DFT results

Calculations on Ca₅GeP₂ (space group Pnma) with DFT-r2SCAN yield a volume of the conventional unit cell (Z = 4) of 858.2 Å³.

Calculations on TaVO₅ (space group Cc) with r2SCAN+U yield a unit cell volume (Z = 4) of 313.3 Å³.

Calculations on ZrW₂N₄ (space group Pmc2₁) with DFT-r2SCAN yield a unit-cell volume (14 atoms) of 159.6 Å³ and a volume per atom of 11.40 Å³.

With DFT-PBEsol, we obtain for HfTi3Si4 (space group Pm) a unit cell volume of 120.8 Å³ and a number of formula units Z of 1.